Simulation summary

Task: estimate the DFT (r2SCAN) result for tetragonal YCoSiN [No. 129].
Answer: principal component of the electric field gradient at the silicon site -0.85 ×10²¹ V/m², EFG asymmetry parameter η at the Si site 0.00, principal component of the electric field gradient at the nitrogen site -1.54 ×10²¹ V/m², EFG asymmetry parameter η at the N site 0.00, magnitude of e²qQ/h at the N site 0.763 MHz and highest N NQR frequency 0.572 MHz

Task: estimate the DFT (r2SCAN) result for monoclinic Y4GaSn [No. 15].
Answer: yttrium 4d density of states at the Fermi energy per eV per yttrium atom 0.70, gallium 4s density of states at the Fermi energy per eV per gallium atom 0.013, gallium 4p density of states at the Fermi energy per eV per gallium atom 0.20, tin 5s density of states at the Fermi energy per eV per tin atom 0.011 and tin 5p density of states at the Fermi energy per eV per tin atom 0.095

Q: What does DFT (r2SCAN) give for orthorhombic TmCuB5O10 [No. 72] (evaluated at temperature T = 600 K)?
A: The frequency below which phonons contribute 50% of κL in 100 nm grains is 121 cm⁻¹ and the frequency below which phonons contribute 90% of κL in 100 nm grains is 734 cm⁻¹.

Q: What does DFT (r2SCAN) give for trigonal Cs2Ba2Zn3P4 [No. 164]?
A: The D_calc is 4.45 g/cm3, the decomposition energy (negative if stable) is 102 meV per atom and the cohesive energy per atom is 2.83 eV/atom.

Task: estimate the hybrid DFT (HSE06) result for the (101) surface of Mg2Cd2Te3Se [C2] (ending in Mg2Cd2Te3Se over Mg2Cd2Te3Se, from the bulk band edges).
Answer: surface ionization potential 6.1 eV

Q: What does DFT (r2SCAN) give for orthorhombic YAu6In [No. 25]?
A: The bulk resistivity times mean free path along the axis where the product is largest is 17.3 ×10⁻¹⁶ Ω m².

Task: estimate the DFT (r2SCAN) result for orthorhombic MgRh2Si [No. 63].
Answer: D(E) averaged from about 0.2 eV below to about 0.2 eV above EF 0.458 states/eV per atom

Q: What does SevenNet-l3i5 (machine-learned potential) give for orthorhombic Sr3Ga2SnGe [No. 44] (remark: without LO-TO splitting)?
A: The highest Γ-point phonon frequency is 209 cm⁻¹.

Task: estimate the PET-OMat-S (machine-learned potential) result for tetragonal Ti4Fe [No. 87] (external pressure of 6 GPa).
Answer: softest optical mode frequency at q = 0 (negative if unstable) 73.29 cm⁻¹

Task: estimate the BEEF-vdW result for an Al_Ga center (site 1 of 3) in orthorhombic Sr2Ir3AuGa4 [No. 21] (substituted fraction x = 1/12).
Answer: D(E) averaged from about 0.4 eV below to about 0.4 eV above EF 0.485 states/eV per atom

Q: What does DFT (r2SCAN) give for orthorhombic MgAg2In2 [No. 59]?
A: The atomic volume is 21 A^3/atom.

Q: What does r2SCAN+rVV10 give for a neutral S vacancy in r-BS [R-3m] (S-rich)?
A: The unrelaxed E_form is 4.73 eV and the total moment difference (final − initial) is 0.0 μB.